First-principles data

When SmOF (No. 166) is calculated with r²SCAN, quasi-harmonic to first order, at constant pressure, with the electrons' part, if any, the constant-pressure heat capacity C_p at 300 K computed with the r2SCAN functional is 64.5 J/(mol K). When Sc2Al (No. 194) is calculated with r²SCAN, quasi-harmonic to first order, at constant pressure, with the electrons' part, if any, the constant-pressure heat capacity C_p at 300 K computed with the r2SCAN functional is 72.0 J/(mol K). We ran r²SCAN, quasi-harmonic to first order, at constant pressure, with the electrons' part, if any on Hf3ZrNb2Al2 (No. 6) and found that its constant-pressure heat capacity C_p at 300 K computed with the r2SCAN functional is 194.4 J/(mol K). When Ta4BeSi3As4 (No. 111) is calculated with r²SCAN, quasi-harmonic to first order, at constant pressure, with the electrons' part, if any, the constant-pressure heat capacity C_p at 300 K computed with the r2SCAN functional is 271 J/(mol K). When Ta3Te4Se2 (No. 12) is calculated with r²SCAN+rVV10, quasi-harmonic to first order, at constant pressure, with the electrons' part, if any, the constant-pressure heat capacity C_p at 300 K computed with the r2SCAN functional is 221.4 J/(mol K). We ran r²SCAN, quasi-harmonic to first order, at constant pressure, with the electrons' part, if any on Hf3ZrO8 (No. 121) and found that its constant-pressure heat capacity C_p at 300 K computed with the r2SCAN functional is 234 J/(mol K). When TiW2Si6 (No. 139) is calculated with r²SCAN, quasi-harmonic to first order, at constant pressure, with the electrons' part, if any, the constant-pressure heat capacity C_p at 300 K computed with the r2SCAN functional is 197.1 J/(mol K). When LaNiC (No. 131) is calculated with r²SCAN, quasi-harmonic to first order, at constant pressure, with the electrons' part, if any, the constant-pressure heat capacity C_p at 300 K computed with the r2SCAN functional is 63.6 J/(mol K). When Pt6Si5 (P21/m) is calculated with r²SCAN, quasi-harmonic to first order, at constant pressure, with the electrons' part, if any, the constant-pressure heat capacity C_p at 300 K computed with the r2SCAN functional is 254 J/(mol K). We ran r²SCAN, quasi-harmonic to first order, at constant pressure, with the electrons' part, if any on CaPt3O6 (No. 12) and found that its constant-pressure heat capacity C_p at 300 K computed with the r2SCAN functional is 191 J/(mol K). We ran r²SCAN, quasi-harmonic to first order, at constant pressure, with the electrons' part, if any on BaCaLa2O2F6 (R3m) and found that its constant-pressure heat capacity C_p at 300 K computed with the r2SCAN functional is 275 J/(mol K). We ran r²SCAN+rVV10, quasi-harmonic to first order, at constant pressure, with the electrons' part, if any on SnAs2 (No. 205) and found that its constant-pressure heat capacity C_p at 300 K computed with the r2SCAN functional is 73.2 J/(mol K). When Cu3AsSe3S (No. 8) is calculated with r²SCAN, quasi-harmonic to first order, at constant pressure, with the electrons' part, if any, the constant-pressure heat capacity C_p at 300 K computed with the r2SCAN functional is 193.6 J/(mol K). We ran r²SCAN, quasi-harmonic to first order, at constant pressure, with the electrons' part, if any on Sc3Ni4Ge2Si2 (Immm) and found that its constant-pressure heat capacity C_p at 300 K computed with the r2SCAN functional is 255 J/(mol K). We ran r²SCAN, quasi-harmonic to first order, at constant pressure, with the electrons' part, if any on ScMg2Al (No. 99) and found that its constant-pressure heat capacity C_p at 300 K computed with the r2SCAN functional is 95.6 J/(mol K). When Hf2TaSi2 (P4/mbm) is calculated with r²SCAN, quasi-harmonic to first order, at constant pressure, with the electrons' part, if any, the constant-pressure heat capacity C_p at 300 K computed with the r2SCAN functional is 113.5 J/(mol K). When Ra4Re6O19 (I23) is calculated with r²SCAN, quasi-harmonic to first order, at constant pressure, with the electrons' part, if any, the constant-pressure heat capacity C_p at 300 K computed with the r2SCAN functional is 568 J/(mol K). We ran r²SCAN, quasi-harmonic to first order, at constant pressure, with the electrons' part, if any on BeGeP2 (No. 122) and found that its constant-pressure heat capacity C_p at 300 K computed with the r2SCAN functional is 79.2 J/(mol K). We ran r²SCAN, quasi-harmonic to first order, at constant pressure, with the electrons' part, if any on ScSbO4 (No. 109) and found that its constant-pressure heat capacity C_p at 300 K computed with the r2SCAN functional is 111.0 J/(mol K). We ran r²SCAN, quasi-harmonic to first order, at constant pressure, with the electrons' part, if any on Gd3GaO6 (Cmc21) and found that its constant-pressure heat capacity C_p at 300 K computed with the r2SCAN functional is 204 J/(mol K). When MgZnO2 (No. 156) is calculated with r²SCAN, quasi-harmonic to first order, at constant pressure, with the electrons' part, if any, the constant-pressure heat capacity C_p at 300 K computed with the r2SCAN functional is 76.8 J/(mol K). We ran r²SCAN, quasi-harmonic to first order, at constant pressure, with the electrons' part, if any on delafossite CuAlO2 (R-3m) and found that its constant-pressure heat capacity C_p at 300 K computed with the r2SCAN functional is 70.8 J/(mol K). When CdAl30SiSb32 (P-42m) is calculated with r²SCAN+rVV10, quasi-harmonic to first order, at constant pressure, with the electrons' part, if any, the constant-pressure heat capacity C_p at 300 K computed with the r2SCAN functional is 1466 J/(mol K). When hexagonal ReB2 (P63/mmc) is calculated with r²SCAN, quasi-harmonic to first order, at constant pressure, with the electrons' part, if any, the constant-pressure heat capacity C_p at 300 K computed with the r2SCAN functional is 47.4 J/(mol K).